Simulation summary

| crystal | symmetry | theory | result |
|---|---|---|---|
| Zr2V2FeCo | Amm2 | DFT (r2SCAN) | electrons per atom (filled shells, Zr 4d) 3.2; band centre from the Fermi level (filled shells, Zr 4d) -1.75 eV; electrons per atom (filled shells, V 3d) 4.0; band centre from the Fermi level (filled shells, V 3d) -1.44 eV; electrons per atom (filled shells, Fe 3d) 6.7; band centre from the Fermi level (filled shells, Fe 3d) -2.61 eV |
| CdYKCl₆ | #163 | r2SCAN+rVV10 shifted to the HSE06 gap | refractive index at 589 nm (across c) 1.72; refractive index at 589 nm (along c) 1.70 |
| SrBa₂O₃ | #71 | DFT (r2SCAN) | static permittivity 40 |
| Cu₂MgP₄ | #70 | DFT (r2SCAN) | elastic constant (C11) 126 GPa; elastic constant (C12) 68.8 GPa; elastic constant (C13) 57.0 GPa; elastic constant (C22) 151 GPa; elastic constant (C23) 66.0 GPa; elastic constant (C33) 170 GPa |
| CdZn₃La₂ | #187 | hybrid DFT (HSE06) | bulk modulus 47 GPa |
| Sn₂Mn₂Ba | #139 | a learned potential, harmonic, on a structure that the potential relaxed and DFT didn't | lowest optical phonon at Γ (negative if imaginary) by a learned potential 57 cm⁻¹; highest phonon at Γ without the LO shift by a learned potential 185 cm⁻¹; lowest phonon among the waves that double the cell (negative if imaginary) by a learned potential 47 cm⁻¹; most imaginary phonon (negative, or 0 if there is none) by a learned potential 0 cm⁻¹; top of the phonon spectrum by a learned potential 186 cm⁻¹; mean phonon frequency by a learned potential 118 cm⁻¹ |
| CoFeGe₄ | #140 | DFT (r2SCAN) | field gradient Vzz (Ge) -5.32 ×10²¹ V/m²; field gradient's asymmetry (Ge) 0.71; quadrupole coupling size (Ge) 25.2 MHz; highest NQR line (Ge) 4.03 MHz |
| TcK₆F₁₂ | #2 | DFT (r2SCAN) | energy of formation -2.6 eV per atom |